We ran r2SCAN meta-GGA on Sr3Mg2 (P4/mmm) and found that its cell volume (10 atoms) is 409.0 Å³. We ran DFT (PBEsol) on NaBi2 (Fd-3m) and found that its cell volume (24 atoms) is 803.4 Å³ and its volume per atom is 33.48 Å³. When LiAgPtSn (F-43m) is calculated with MACE-MPA-0 (machine-learned potential), the cell volume (Z = 4) is 275.2 Å³. We ran HISS+SOC on ScHfRuPt (F-43m) and found that its cell volume (Z = 4) is 273.5 Å³ and its volume per atom is 17.10 Å³. When InAuNiSn (C2/m) is calculated with DFT (PBEsol), the cell volume (Z = 4) is 307.5 Å³ and the volume per atom is 19.22 Å³. When ZnHfN2 (R-3m) is calculated with r2SCAN meta-GGA, the cell volume (hexagonal axes) is 165.5 Å³ and the number of formula units Z is 3. When Pb2SnI6 (R-3m) is calculated with vdW-DF3-opt1, the cell volume (hexagonal axes, Z = 3) is 1096 Å³ and the volume per atom is 40.58 Å³. When tetragonal Aurivillius-phase barium bismuth titanate is calculated with r2SCAN meta-GGA, the cell volume (48 atoms) is 602.9 Å³. When C40 tantalum digermanide is calculated with r2SCAN+SOC, the cell volume is 144.2 Å³ and the number of atoms in the cell is 9. When CrB-type yttrium monosilicide is calculated with B3LYP, the cell volume is 177.0 Å³ and the number of formula units Z is 4. When ordered W0.5Mo0.5N (Pmm2) is calculated with SevenNet-l3i5 (machine-learned potential), the cell volume (4 atoms) is 41.56 Å³ and the volume per atom is 10.39 Å³. When YAuZnAl2 (I4mm) is calculated with N12, the cell volume (Z = 2) is 186.3 Å³. When Re3B (Cmcm) is calculated with vdW-DF3-opt2, the cell volume is 198.1 Å³, the number of formula units Z is 4 and the volume per atom is 12.38 Å³. When Mg2Cd2P2BrCl (C2) is calculated with PET-OMAD-S (machine-learned potential), the cell volume is 435.8 Å³ and the number of formula units Z is 2. We ran r2SCAN+rVV10 on BaCdOSe (P63mc) and found that its cell volume (Z = 2) is 199.9 Å³. When ordered Na2.5Li0.5Bi (P-6m2) is calculated with r2SCAN+rVV10, the cell volume is 229.4 Å³ and the number of atoms in the cell is 8. When Ti2Rh (I4/mmm) is calculated with DFT (PBEsol), the cell volume is 89.09 Å³ and the number of atoms in the cell is 6. We ran HSE06+D3 on Cs2AlAsS (C2/m) and found that its cell volume (20 atoms) is 633.4 Å³ and its volume per atom is 31.67 Å³. We ran MS2 on LiZrIrSn (F-43m) and found that its cell volume is 264.8 Å³ and its number of formula units Z is 4. We ran r2SCAN meta-GGA on thallium iridate pyrochlore and found that its cell volume (88 atoms) is 1068 Å³. When rock-salt europous oxide is calculated with HSE06 hybrid DFT, the cell volume is 134.5 Å³ and the number of formula units Z is 4. When Re2CoAl3 (P4/mmm) is calculated with HISS, the cell volume is 77.68 Å³ and the number of formula units Z is 1. We ran DFT (PBEsol) on L21 ScNi2Ga and found that its cell volume is 211.5 Å³ and its number of atoms in the cell is 16. We ran HSE06 hybrid DFT on double perovskite Ba2MgWO6 (Fm-3m) and found that its cell volume (40 atoms) is 531.5 Å³. When BaTaO3 (Pm-3m) is calculated with DFT-LDA, the cell volume (Z = 1) is 66.23 Å³. When Ag2CdSnSe2S2 (C2) is calculated with r2SCAN meta-GGA, the cell volume is 419.0 Å³ and the number of formula units Z is 2. We ran N12-SX on L12-ordered Cu3Ag and found that its cell volume is 52.94 Å³, its number of atoms in the cell is 4 and its volume per atom is 13.24 Å³. We ran DFT (PBEsol) on ordered Cd0.25Mg0.75O (Pmm2) and found that its cell volume is 102.9 Å³ and its number of atoms in the cell is 8. When wurtzite-derived zinc silicon nitride is calculated with CHGNet 0.3.0 (machine-learned potential), the cell volume (Z = 4) is 169.0 Å³. We ran DFT (PBEsol) on TaPd3Si2 (P4/mmm) and found that its cell volume is 86.33 Å³ and its number of atoms in the cell is 6. We ran r2SCAN meta-GGA on Ba2SrSi3O9 (C2/c) and found that its cell volume is 983.4 Å³ and its number of formula units Z is 4. When Ru2GeSi (P4/mmm) is calculated with PET-OMat-S (machine-learned potential), the cell volume is 53.22 Å³ and the number of formula units Z is 1.